r²SCAN run on AcF3 (P6_3/mmc, hexagonal) finished: volume of the unit cell = 121.2 Å³, number of formula units Z = 2
PBEsol run on MgB2GeN4 (I-42m) finished: volume of the unit cell (Z = 2) = 135.7 Å³
HISS run on MgSiZr (P-6m2, hexagonal) finished: volume of the unit cell (Z = 1) = 54.62 Å³
MS-B86bl run on BaHIS (P6_3mc, hexagonal) finished: volume of the unit cell = 290.1 Å³, number of atoms in the cell = 8
GFN1-xTB (tight binding) run on AlGaIn2N4 (I-4, tetragonal) finished: volume of the unit cell = 234.5 Å³, number of formula units Z = 2
optB88-vdW run on AlAs2B3N2 (Pmm2, orthorhombic) finished: volume of the unit cell = 113.2 Å³, number of atoms in the cell = 8
MACE-MPA-0 (machine-learned potential) run on CoNi4Pt2 (C2/m, monoclinic) finished: volume of the unit cell (14 atoms) = 175.3 Å³
HSE06 run on Cl5Cs2Tl (I4mm, tetragonal) finished: volume of the unit cell (Z = 2) = 620.5 Å³, volume per atom = 38.78 Å³
HSE06+D3 run on CSe2 (P4_2/mnm, tetragonal) finished: volume of the unit cell (Z = 2) = 214.3 Å³, volume per atom = 35.71 Å³
r2SCANh run on Au2MgP2S6 (C2, monoclinic) finished: volume of the unit cell (Z = 2) = 507.3 Å³
r²SCAN run on PdSbV6 (Pm-3, cubic) finished: volume of the unit cell (Z = 1) = 114.6 Å³, volume per atom = 14.33 Å³
LDA run on As3Hg2SbSn2 (C2, monoclinic) finished: volume of the unit cell (16 atoms) = 468.1 Å³